Compound & Space group & Case & Functional & Remark & Result \\
\hline
C2 F3 Li1 N4 Pr2 & C2/c, No. 15 & temp. 300 K & DFT (r2SCAN) & - & κ$_{ph}$ ∥ a 2.1 W m-1 K-1; lattice thermal conductivity κ$_{l}$ in the b direction 2.4 W m-1 K-1; c-axis lattice thermal conductivity 2.3 W m-1 K-1 \\
Be1 N2 Si1 & Pmc2$_{1}$, No. 26 & - & DFT (r2SCAN) & - & compression modulus 243 GPa \\
Ba1 F5 Ga1 & C2/c, No. 15 & - & DFT (r2SCAN) & - & energy above hull (E$_{hull}$) 82 meV/atom; cohesive energy 4.77 eV atom⁻¹; volumetric mass density 4.12 g/cm3 \\
Bi1 F6 K1 Na1 Rb1 & F$\bar{4}$3m, No. 216 & - & DFT (PBEsol) & - & m$_{e}$* 1.18 m_0 \\
Ca2MgSb2 & Cmc21 & - & r2SCAN+rVV10 & - & m$_{e}$* (DOS) 0.46 m_0; N$_{C}$ (300 K) 7.8e+18 per cm³; energy separation to the next conduction band 1.25 eV; m$_{h}$* 0.40 m_0; valence-band density-of-states effective mass 0.54 m_0; effective density of states for holes at T = 300 K 9.8e+18 per cm³ \\
Sn2Ta3SbO12 & P1 & - & HSEsol & - & calculated bandgap 2.62 eV \\
Ca2ZnGa6 & C2/m & - & DFT (r2SCAN) & - & calculated bandgap 0.00 eV \\
Rh5Zn2SnB2 & P4/mbm & - & DFT (r2SCAN) & - & electron occupation of the 4d subshell per rhodium atom 8.4; band center ε_4d − E$_{F}$ of occupied Rh states -3.10 eV; electron occupation of the 3d subshell per zinc atom 10; band center ε_3d − E$_{F}$ of occupied Zn states -7.42 eV; electron occupation of the 5s subshell per tin atom 1.2; band center ε_5s − E$_{F}$ of occupied Sn states -9.01 eV \\
Ir1 P1 Y1 & I4$_{1}$md, No. 109 & - & DFT (r2SCAN) & - & electron occupation of the 4d subshell per yttrium atom 2.0; band center ε_4d − E$_{F}$ of occupied Y states -3.05 eV; electron occupation of the 5d subshell per iridium atom 8.1; band center ε_5d − E$_{F}$ of occupied Ir states -3.07 eV; electron occupation of the 3p subshell per phosphorus atom 3.7; band center ε_3p − E$_{F}$ of occupied P states -4.48 eV \\
NaAgFeBr4 & P2/m & - & DFT (PBEsol) & - & compression modulus 23 GPa \\
Se2 Te1 Zn3 & Cc, No. 9 & - & DFT (PBEsol) & - & hole effective mass (harmonic mean over directions) 0.223 m_0; Voigt–Reuss–Hill shear modulus 27.06 GPa; Young's modulus E in the Hill approximation 70.49 GPa; ν$_{VRH}$ 0.302; v$_{L}$ (polycrystal) 4.155 km s⁻¹ \\
Fe5 Ir1 & C2/m, No. 12 & - & MACE-MPA-0 (machine-learned potential) & without LO-TO splitting & highest Γ-point phonon frequency 266 cm-1 \\